rubidium tetrafluoroferrate(III) (P4/mbm, No. 127) by r2SCAN+U → Neel temperature 183 K, mean field temperature 357 K, Curie Weiss temperature -371 K, magnon bandwidth 37 meV, fastest magnon speed 15 km/s, slowest magnon speed 3.7 km/s [experiment: RbFeF4 (α): Néel temperature = 133.57 K (Mössbauer)]
As₃Pd₆SiSr (P6̄m2, No. 187) by r2SCAN → nearest neighbours (Pd–As) 2.51 Å, nearest neighbours (Pd–Si) 2.53 Å, nearest neighbours (Sr–As) 3.11 Å
La₃Sb₃Y₂ (P6₃/mcm, No. 193) by r2SCAN+rVV10 → states at the Fermi level 0.74 per eV per atom
AsMgPt₅ (P4/mmm, No. 123), neutral point defect V_{Pt}, site 4i at 0 0.5 0.28, Pt-rich by r2SCAN → formation energy 1.14 eV
In₆Mg₃Sn₂ (P1, No. 1) by r2SCAN → plasma frequency 5.79 eV, rms Fermi velocity 8.78 ×10⁵ m/s, resistivity times mean free path 13.7 ×10⁻¹⁶ Ω m², lowest plasma frequency 5.11 eV, highest plasma frequency 6.41 eV, resistivity times mean free path along best axis 11.6 ×10⁻¹⁶ Ω m²
Se₄Ti₃ (C2/m, No. 12), at 6 GPa by PBEsol → volume 17.6 Å³/atom
Rb3NdTb2Se6 (C2/m) by r2SCAN+rVV10 → electron density of states mass 1.3 m_e, effective density of conduction states at 300 K 3.8e+19 per cm³, distance to the next conduction band 0.34 eV, hole mass 0.74 m_e, hole density of states mass 1.4 m_e, effective density of valence states at 300 K 4.3e+19 per cm³
InAlO3 (R-3) by SCAN → electron effective mass 0.30 m_e
Ir₂Ti₃Zn₂ (Cmmm, No. 65) by r2SCAN (remark: metallic, and in good metals electrons carry most of the heat) → bulk over shear modulus 3.38, longitudinal sound speed 4.75 km/s, transverse sound speed 2.19 km/s, mean sound speed 2.46 km/s, Debye temperature 298 K, minimum lattice thermal conductivity 0.84 W/(m K)
Y5RuIn4 (P4/mmm) by r2SCAN → bulk modulus 69 GPa
Cu₂O (111) (Pn3̄m) deposited on ScAlN₂ (100) (Pmc2₁) [wurtzite (11-20)] by r2SCAN+rVV10 with HSE06 band edges → valence offset (film less substrate) 1.02 eV, conduction offset (film less substrate) -1.24 eV
Fr₂H₂Pt (I4/mmm, No. 139) by vdW-DF2 → electron effective mass 0.34 m_e
AgBiO₂ (P2₁/m, No. 11), at 300 K by r2SCAN+rVV10 → median speed (heat carriers along the best direction) 1.7 km/s, median lifetime (heat carriers along the best direction) 9.0 ps
MnGe3O8 (Cmmm) by HSE06 → calculated band gap 3.10 eV
Au₃Ba₂Bi₄Cu (P4̄m2, No. 115) by r2SCAN+rVV10 → absorption of a small sphere in water (400 to 700 nm) 16 μm²/μm³, absorption of a small sphere in water (700 to 1350 nm) 6.4 μm²/μm³
Co₂O₆ScSn (R3, No. 146) by r2SCAN+U → gap slope with pressure 1.9 meV/GPa, calculated gap slope with log volume -0.34 eV, calculated least direct gap slope with log volume 0.19 eV, log moment slope with log volume 0.91, hydrostatic bulk modulus 184 GPa